Simulation summary

trigonal Ba2PbTe3 (P-3m1), ε_biax = +2% in the (0001) plane, all other strains zero by PBEsol -> calculated band gap 1.54 eV
HfV2 (I4122) by r2SCAN -> unscreened plasma energy of free electrons 1.73 eV, least unscreened plasma energy over polarisations 1.23 eV, lowest plasmon 19.24 eV, sunlight absorbed by an opaque piece 39 %, daylight through a 10 nm film 15 %, width of hyperbolic range 0.00 eV
hexagonal NdAuSn (P63/mmc) by r2SCAN -> electrons per atom (filled shells, Sn 5p) 3.2, band centre from the Fermi level (filled shells, Sn 5p) -2.63 eV
monoclinic Zn4SeTe2S (Cm), +0.8% uniaxial deformation along [001] by optB88-vdW -> electron effective mass 0.10 electron masses
triclinic Fe(NO3)3·5H2O (P-1) by r2SCAN+U+rVV10 -> hole mass (at 4° from b) 7.6 m_e
tetragonal NdTeCl (P4/nmm), T/K = 600 by r2SCAN+rVV10 -> lattice thermal conductivity (a) 2.4 W/(m K), lattice thermal conductivity (b) 2.4 W/(m K), lattice thermal conductivity (c) 1.8 W/(m K)
BaMgSe2 (Cmcm), electrons by HSE06 + SOC -> highest power factor over relaxation time (300 K) 2.9 ×10¹⁰ W/(m K² s), highest power factor over relaxation time (600 K) 8.2 ×10¹⁰ W/(m K² s), highest power factor over relaxation time (900 K) 15 ×10¹⁰ W/(m K² s)
orthorhombic TiPt2Ga2 (Pmmn) by r2SCAN -> states at Fermi level with spin-orbit coupling 0.50 per eV per atom
hexagonal TiGe (P63/mmc) by vdW-DF-C09 -> formation energy -0.46 eV per atom
YSc2Mg9 (R-3m) by r2SCAN -> plasma frequency 3.83 eV, rms Fermi velocity 4.19 ×10⁵ m/s, resistivity times mean free path 15.2 ×10⁻¹⁶ Ω m², lowest plasma frequency 3.77 eV, highest plasma frequency 3.95 eV, resistivity times mean free path along best axis 14.7 ×10⁻¹⁶ Ω m²
cubic V6CoNi (Pm-3) by r2SCAN -> nearest neighbours (V–V) 2.30 Å, nearest neighbours (V–Co) 2.58 Å, nearest neighbours (V–Ni) 2.59 Å
tetragonal Mg2ZrRh4Sn (P4/mmm) by r2SCAN -> electrons per atom (filled shells, Zr 4d) 2.9, band centre from the Fermi level (filled shells, Zr 4d) -3.29 eV, electrons per atom (filled shells, Rh 4d) 8.6, band centre from the Fermi level (filled shells, Rh 4d) -2.90 eV, electrons per atom (filled shells, Sn 5s) 1.3, band centre from the Fermi level (filled shells, Sn 5s) -8.89 eV
defect chalcopyrite HgGa2Se4, hole carriers by r2SCAN + SOC -> highest power factor over relaxation time (with a coefficient of at least 100 microvolt per K, 300 K) 8.6 ×10¹⁰ W/(m K² s)
tetragonal RhNi4 (I4/mmm) by PBEsol -> calculated band gap 0.00 eV
triclinic BaV3O8 (102) surface (P-1), terminated by half a plane of O over O by r2SCAN+U -> outer atoms move out from slab middle (O) 0.09 Å
monoclinic Ca2Pt2Ga (C2/c) by r2SCAN -> vibrational free energy (50 K) 25 meV/atom, vibrational free energy (100 K) 19 meV/atom, vibrational free energy (200 K) -4 meV/atom, vibrational free energy (298 K) -38 meV/atom, vibrational free energy (600 K) -187 meV/atom, vibrational free energy (1000 K) -445 meV/atom
tetragonal Sr2GaTaO6 (I4/m) by r2SCAN -> r2SCAN gap without the coupling 4.61 eV
ZnMnCr2O6 (R3) by r2SCAN+U -> elastic constant (C11) 370 GPa, elastic constant (C12) 165 GPa, elastic constant (C13) 146 GPa, elastic constant (C33) 327 GPa, elastic constant (C44) 104 GPa, elastic constant (C14) 3.7 GPa
wurtzite AlN (P63mc), S on N's site by r2SCAN (remark: at or just beyond a band edge in HSE06) -> transition level above valence band (0/-1) 5.27 eV
tetragonal Rb2SBr4 (I4/mmm), +1.5% shear deformation between [100] and [001] by r2SCAN -> calculated band gap 2.10 eV
Ca3CdN (Pm-3m) by r2SCAN -> electron density of states mass 0.97 m_e, effective density of conduction states at 300 K 2.4e+19 per cm³, distance to the next conduction band of its spin 0.14 eV, hole mass 1.1 m_e, hole density of states mass 4.8 m_e, effective density of valence states at 300 K 2.6e+20 per cm³
AgSn(SO4)2 (R-3) by r2SCAN -> largest spin moment within a sphere 0.22 μB
trigonal Cs3Hg2CdBr9 (P-3m1) by r2SCAN+rVV10 -> colour CIELAB (L*) 44, colour CIELAB (a*) 1, colour CIELAB (b*) -3, colour CIELAB (C*) 3
orthorhombic BaYCuTe2Se (Cmcm), V_Se, growth conditions giving the lowest defect formation energy by r2SCAN+rVV10 with HSE06 band edges (remark: further charges may be stable) -> formation energy with Fermi level in mid gap 2.76 eV
SrSnGeO5 (C2/c) by r2SCAN -> electronic permittivity 3.45, ionic permittivity 7.79, refractive index 1.86, birefringence 0.052, reflectance below the gap 0.090, electronic polarisability 11.6 Å³ per formula unit
AgC6F5 (Cmcm), electrons by r2SCAN + SOC -> highest power factor over relaxation time (300 K) 24 ×10¹⁰ W/(m K² s), highest power factor over relaxation time (600 K) 37 ×10¹⁰ W/(m K² s), highest power factor over relaxation time (900 K) 45 ×10¹⁰ W/(m K² s)
Sr3In2Sn4 (C2/m) by r2SCAN -> mean interband ε2 from 800 to 2500 nm 13
CaPt2As (Pnma) by r2SCAN+rVV10 -> formation energy -0.85 eV per atom
tetragonal Ca2TeF2 (I4/mmm) by r2SCAN -> energy above hull 42 meV/atom, cohesive energy 4.91 eV/atom, density 4.18 g/cm³, formation energy with spin-orbit coupling -3.271 eV/atom
SrPt2ZnGa2 (P-3m1) by r2SCAN -> states at Fermi level with spin-orbit coupling 0.39 per eV per atom
monoclinic Cu2In2Se3S (C2), V_Se, Wyckoff position 4c at (0.25, 0.24, 0.22), growth conditions giving the defect its lowest formation energy by r2SCAN with HSE06 band edges -> formation energy with Fermi level at valence band top (charge 0) 1.23 eV, formation energy with Fermi level at valence band top (charge -1) 2.60 eV
rhombohedral Ba4Ir3TaO12 (10-14) surface (R-3m), terminated by half a plane of Ba2O2 over Ir by r2SCAN -> work function 3.52 eV